{"formula": "CaAlGa3O7", "sg": "P1", "xc": "DFT (PBEsol)", "atomic volume [Å³ per atom]": 13.2}
{"formula": "NiAuSn8", "sg": "C222", "xc": "r2SCAN meta-GGA", "atomic volume [Å³ per atom]": 24.1}